Calculations on CsCl-type CaO with diffusion Monte Carlo on cohesion (with LDA's fixed nodes, against r2SCAN) yield a diffusion Monte Carlo correction to the cohesive energy of -0.20 eV per atom.